First-principles data

* Er3 Ga1 Te2 (space group Immm): r²SCAN+rVV10 ρ 8.44 g cm⁻³, energy relative to the most stable decomposition products 20 meV/atom, electronic DOS g(EF) 0.25 per eV per atom
* Ta2VO6 (space group P42/mnm): r²SCAN+U ρ 8.09 g cm⁻³, energy relative to the most stable decomposition products -60 meV/atom
* PdTi2Se6 (space group C2/m): r²SCAN+rVV10 ρ 5.68 g cm⁻³
* Al2 Mg1 Se4 (space group P2): r²SCAN+rVV10 ρ 4.00 g cm⁻³, cohesive energy per atom 3.91 eV/atom
* Cr1 O12 W3 (space group I4mm): r²SCAN ρ 6.019 g cm⁻³, mean NN distance 1.779 angstrom, cell parameter a 7.389 angstrom, c-axis length 8.038 angstrom, ⟨dNN⟩ (Cr site, 5-fold coordination) 1.781 angstrom
* melt-quenched amorphous W0.71Al0.29: r²SCAN (remark: a learned potential made the glass; some cells are partly ordered) mass density 14.4 g cm⁻³
* B4 Fe2 Ni4 Pd1 Pt1 (space group Amm2): r²SCAN ρ 9.868 g cm⁻³, mean NN distance 2.172 angstrom, cell parameter a 4.400 angstrom, lattice parameter b 7.339 angstrom, c-axis length 7.204 angstrom, mean bond length at the Pd site for 15-fold coordination 2.558 angstrom
* Bi7 O48 Ru16 Ti1 (space group P-31m): r²SCAN ρ 7.28 g cm⁻³, energy relative to the most stable decomposition products 54 meV/atom, cohesive energy per atom 4.81 eV/atom
* C9 Se1 Sr9 Te2 (space group P-62m): r²SCAN ρ 4.082 g cm⁻³, mean NN distance 2.247 angstrom, cell parameter a 7.637 angstrom, c-axis length 9.914 angstrom, average distance from the Sr site to its first coordination shell 3.012 angstrom
* MgTe (space group F-43m): r²SCAN ρ 3.73 g cm⁻³, energy relative to the most stable decomposition products -524 meV/atom, cohesive energy per atom 3.05 eV/atom; vs experimental value: MgTe (phase not stated): cohesive energy 132 kcal/mol (four-coordinate structure); MgTe (wurtzite, P63mc): density 3.86 g/cm³ (calculated density)
* Co2 In1 Sn1 (space group Fm-3m): r²SCAN ρ 9.73 g cm⁻³, energy relative to the most stable decomposition products 197 meV/atom, cohesive energy per atom 3.58 eV/atom, electronic DOS g(EF) 0.33 per eV per atom
* Rb2 Se3 Th1 (space group C2/m): r²SCAN+rVV10 ρ 5.16 g cm⁻³, energy relative to the most stable decomposition products -88 meV/atom, cohesive energy per atom 4.51 eV/atom
* Au1 Li3 O3 (space group P4_2/mnm): r²SCAN ρ 5.98 g cm⁻³, energy relative to the most stable decomposition products -22 meV/atom, cohesive energy per atom 3.89 eV/atom; vs experimental value: density 5.93 g/cm³ (powder, from unit cell)
* Ba5 Pb2 Te4 (space group R-3m): optB86b-vdW ρ 5.89 g cm⁻³, energy relative to the most stable decomposition products 36 meV/atom, electronic DOS g(EF) 0.04 per eV per atom
* Co1 In1 Pd1 Zr1 (space group F-43m): r²SCAN ρ 9.10 g cm⁻³, energy relative to the most stable decomposition products 5 meV/atom, cohesive energy per atom 4.75 eV/atom, electronic DOS g(EF) 0.35 per eV per atom
* As4 Te3 (space group R-3m): r²SCAN+rVV10 ρ 6.22 g cm⁻³, energy relative to the most stable decomposition products 42 meV/atom, cohesive energy per atom 2.78 eV/atom, electronic DOS g(EF) 0.05 per eV per atom